Simulation summary

formula	space group	system	functional	mean surface energy [J/m²]	mean tensile surface stress averaged over directions [N/m]
alpha-MgPd3(001) slab	-	terminated by 2 Pd, with MgPd beneath and, on the other side, MgPd-terminated, with 2 Pd beneath	r²SCAN	1.60	1.8
C40 NbSi2(10-11) slab	P6222	terminated by 2 Si, with Si beneath and, on the other side, Si-terminated, with NbSi beneath	r²SCAN	2.13	1.5
monoclinic CaLa5Y6(001) slab	C2/m	terminated by 3 Y, with 3 La beneath and, on the other side, CaLa2-terminated, with 3 Y beneath	r²SCAN	0.93	0.5
La6FeCoIn2	I4mm	(101) surface, ending in La3In over Fe and, on the other side, ending in Co over La3In and Fe	r²SCAN	0.82	0.2